r2SCAN gives Pd₄Y (Imma, orthorhombic) an unscreened Drude plasma frequency ħω_p of 4.07 eV, a smallest principal Drude plasma energy ħω_p of 3.29 eV, a lowest plasmon energy of 9.53 eV, a solar absorptivity of the opaque material of 43 %, a daylight transmission at 10 nm thickness of 23 % and a hyperbolic window width of 0.00 eV.

r2SCAN predicts that PdSe (P4₂/m, tetragonal) (300 K) has a κ_lat of 9.4 W/(m K), a lattice contribution to thermal conductivity in the isotopically pure limit of 9.7 W/(m K), a lattice contribution to the thermal conductivity with 100 nm grains of 4.6 W/(m K), a thermal diffusivity due to phonons of 4.8 mm²/s, a constant-volume heat capacity of 1.95 MJ/(m³ K) and a heat-capacity-weighted anharmonic linewidth-to-frequency ratio in percent of 0.63.

MACE-MPA-0 (machine-learned potential) gives Ti₄CO (P2/m, monoclinic) a frequency of the lowest Γ-point optical mode (negative values denote imaginary frequencies) of 167.2 cm⁻¹.

r²SCAN+rVV10 predicts that tetragonal CuAlSe₂(101)/tetragonal K₂HgO₂(001) has an ideal work of separation (W_sep) of 0.167 J m-2, a shortest interatomic distance across the interface of 3.29 Å and an interface dipole potential step ΔV of 0.483 eV.

r²SCAN+SOC predicts that electrons in CuGaTe2 (R3m) (remark: The undoped crystal's own electrons and holes change the coefficient by 10 μV/K or more up to 10²⁰ per cm³ at 300 K, up to 10²⁰ at 600 K and up to 10²¹ at 900 K, and the second set's often at heavier doping and lower temperature too. Those values hang on the overlap, and on giving electrons and holes the same relaxation time. r2SCAN can close a real gap. HSE06 gives these bands no gap) has a Seebeck coefficient (1e+18 cm⁻³ doping, 900 K) of -52 μV K⁻¹, a Seebeck coefficient (1e+19 cm⁻³ doping, 900 K) of -53 μV K⁻¹, a Seebeck coefficient (1e+20 cm⁻³ doping, 900 K) of -60 μV K⁻¹ and a Seebeck coefficient (1e+21 cm⁻³ doping, 900 K) of -75 μV K⁻¹.

r2SCAN gives NbCo3In2 (P4/mmm) a Nb 4d PDOS per atom integrated over occupied states of 4.4, a barycentre of the filled part of the Nb 4d band referenced to the Fermi energy of -2.64 eV, a Co 3d PDOS per atom integrated over occupied states of 7.8, a barycentre of the filled part of the Co 3d band referenced to the Fermi energy of -2.23 eV, an In 5s PDOS per atom integrated over occupied states of 1.1 and a barycentre of the filled part of the In 5s band referenced to the Fermi energy of -6.64 eV.

PET-OMat-S (machine-learned potential) gives Ru₃V₃Nb₂ (Cmmm, orthorhombic) a volume per atom of 14.8 Å^3/atom.

r2SCAN gives AlMg₂Si₂ (P4/mbm, tetragonal) a plasma energy of 5.96 eV, a Fermi velocity vF (rms) of 9.13 ×10⁵ m/s, an interconnect figure of merit ρλ of 13.5 ×10⁻¹⁶ Ω m², a minimum plasma frequency of 5.60 eV, a maximum Drude plasma frequency of 6.63 eV and a ρλ along the most favorable axis of 10.9 ×10⁻¹⁶ Ω m².

r²SCAN+rVV10 gives PtTa₂Te₆ (C2/m, monoclinic) an unscreened Drude plasma frequency ħω_p of 1.95 eV, a smallest principal Drude plasma energy ħω_p of 0.55 eV, a lowest plasmon energy of 18.22 eV, a solar absorptivity of the opaque material of 59 %, a daylight transmission at 10 nm thickness of 35 % and a hyperbolic window width of 0.11 eV.

r2SCAN predicts that AlPd₈Ta₂ (Immm, orthorhombic) has a Ta 5d PDOS per atom integrated over occupied states of 3.7, a barycentre of the filled part of the Ta 5d band referenced to the Fermi energy of -3.23 eV, a Pd 4d PDOS per atom integrated over occupied states of 9.2, a barycentre of the filled part of the Pd 4d band referenced to the Fermi energy of -3.59 eV, an Al 3p PDOS per atom integrated over occupied states of 2.2 and a barycentre of the filled part of the Al 3p band referenced to the Fermi energy of -3.57 eV.

r²SCAN, from the Fermi surface gives τ-AlMn (P4/mmm, tetragonal) an average unscreened plasma frequency of 4.15 eV.

HSE06 predicts that KCaPu2Br8 (P2/m) has a theoretical band gap of 0.13 eV.

r²SCAN+rVV10 with HSE06 band edges gives Cu on Y's site in YCuTe2 (P3m1) (in the growth that favours it most) (remark: further charges may be stable) an E_f(q = 0, EF = E_VBM) of 1.37 eV, an E_f(q = -1, EF = E_VBM) of 1.39 eV and an E_f(q = -2, EF = E_VBM) of 1.47 eV.

r²SCAN+rVV10 predicts that SnCu₂Te₄ (I4̄2m, tetragonal) has a Bader volume averaged over Cu sites of 16.2 Å3, a Bader volume averaged over Sn sites of 25.5 Å3 and a Bader volume averaged over Te sites of 35.5 Å3.

r2SCAN gives Zr6Sn2P (P-62m) an unscreened Drude plasma frequency ħω_p of 2.25 eV, a smallest principal Drude plasma energy ħω_p of 1.47 eV, a lowest plasmon energy of 16.66 eV, a −ε1/ε2 at 633 nm of 0.24, a solar absorptivity of the opaque material of 45 % and a daylight transmission at 10 nm thickness of 31 %.

r2SCAN gives PbAg₂SrGe (C2, monoclinic) a lattice constant a of 6.332 Å, a cell length b of 12.20 Å, a length of lattice vector c of 4.342 Å, a ρ of 7.931 g/cm³, a mean nearest-neighbor separation of 2.821 Å and an average distance d_avg from Pb to the 8 nearest atoms of 3.021 Å.